Computed values

KInClBr in P4mm was studied in GGA-PBEsol, where its unit-cell volume (4 atoms) equals 112.4 Å³. Within GGA-PBEsol, SrCuF<sub>4</sub> in I4<sub>1</sub>/a is found to have a cell volume V (Z = 4) of 342.3 Å³.